Q: What does DFT (r2SCAN) give for rhombohedral CdCN2 (space group R-3m)?
A: The unit cell volume (hexagonal axes, Z = 3) is 105.0 Å³.

Task: estimate the PET-OMAD-S (machine-learned potential) result for CsCl-type PdMg (space group Pm-3m).
Answer: unit cell volume (2 atoms) 31.07 Å³ and volume per atom 15.54 Å³

Task: estimate the DFT (r2SCAN) result for trigonal CaCd2O3 (space group P-3m1).
Answer: unit cell volume (Z = 1) 79.32 Å³

Q: What does DFT (r2SCAN) give for triclinic Na7AgSi4O12 (space group P1)?
A: The unit cell volume (Z = 1) is 308.6 Å³.

Q: What does DFT (PBEsol) give for Ga2AsN (space group Cm)?
A: The unit cell volume (Z = 6) is 387.5 Å³ and the volume per atom is 16.15 Å³.

Task: estimate the SevenNet-l3i5 (machine-learned potential) result for Zr2CB (space group P4mm).
Answer: unit cell volume (12 atoms) 166.8 Å³

Q: What does GAM give for trigonal Mn4FeAl2O (space group P-3m1) (remark: doubtful)?
A: The unit cell volume (8 atoms) is 112.3 Å³ and the volume per atom is 14.04 Å³.

Q: What does vdW-DF-cx give for orthorhombic NiCuZn2 (space group Pmmm)?
A: The unit cell volume is 47.90 Å³, the number of atoms in the cell is 4 and the volume per atom is 11.98 Å³.

Q: What does DFT (PBEsol) give for tetragonal Ag4Ga3 (space group I4mm)?
A: The unit cell volume is 234.4 Å³ and the number of formula units Z is 2.

Q: What does SevenNet-0 (machine-learned potential) give for orthorhombic K4AuH3 (space group Fmmm)?
A: The unit cell volume (64 atoms) is 1737 Å³ and the volume per atom is 27.14 Å³.

Task: estimate the MACE-MPA-0 (machine-learned potential) result for monoclinic YLuTaNbO8 (space group P2).
Answer: unit cell volume 148.9 Å³ and number of atoms in the cell 12

Q: What does DFT (PBEsol) give for orthorhombic TaSiP2 (space group Amm2)?
A: The unit cell volume is 122.6 Å³ and the number of formula units Z is 2.

Q: What does DFT (r2SCAN) give for monoclinic BaYF5 (space group C2/c)?
A: The unit cell volume (Z = 4) is 418.9 Å³.

Q: What does DFT (LDA) give for cubic BaSrAuP (space group F-43m)?
A: The unit cell volume is 425.4 Å³ and the number of formula units Z is 4.

Task: estimate the PET-OMat-S (machine-learned potential) result for tetragonal CeCo2Ge2 (space group I4/mmm).
Answer: unit cell volume (10 atoms) 164.6 Å³ and volume per atom 16.46 Å³

Task: estimate the DFT (r2SCAN) result for Mg2LaNi (space group Cmcm).
Answer: unit cell volume 355.5 Å³ and number of atoms in the cell 16